First-principles data

compound	space group	case	theory	remark	result
tetragonal WPt2Zn	P4/mmm, no. 123	-	r2SCAN	-	real relative permittivity (n² − k²) at 633 nm -5.3; imaginary relative permittivity (2nk) at 633 nm 21
rhombohedral GeSi5C6	R3, no. 146	-	r2SCAN	-	formation enthalpy -0.24 eV per atom
C12H10CdCl2N2O6	P21/c	-	r²SCAN+rVV10	-	energy above the ground-state hull 245 meV atom⁻¹; E_coh 4.91 eV per atom; mass per unit volume 2.08 g/cm^3
rhombohedral Sr2O(CN2)	R-3m, no. 166	-	r2SCAN	-	Sr root mean square displacement (1D RMSD) at 0 K 0.042 Å; C root mean square displacement (1D RMSD) at 0 K 0.059 Å; O root mean square displacement (1D RMSD) at 0 K 0.065 Å; N root mean square displacement (1D RMSD) at 0 K 0.065 Å
tetragonal LuTi2InC	P4/mmm, no. 123	-	r2SCAN	-	min. optical phonon freq. at Γ (imag. as negative) 101.5 cm⁻¹
Mn2Rh4GaGe	R-3m	-	r2SCAN	metallic, and in good metals electrons carry most of the heat	bulk modulus divided by modulus of rigidity 2.11; speed of sound (longitudinal) 5.77 km/s; vt 3.11 km/s; average acoustic velocity 3.47 km/s; Debye temperature θD 432 K; κ_min 1.2 W m⁻¹ K⁻¹
Sr2LuBiO6	C2/m	Cd substituting for Lu, 1 in 4	HSE06	-	calculated max. energy gap near EF 2.638 eV; calculated occupied-unoccupied gap 0.000 eV; total spin magnetic moment of the cell 1 Bohr magnetons; largest on-site spin moment 0.150 Bohr magnetons
tetragonal V2CrIr2CuGa2	P-4m2, no. 115	-	PBEsol	-	formation enthalpy -0.33 eV per atom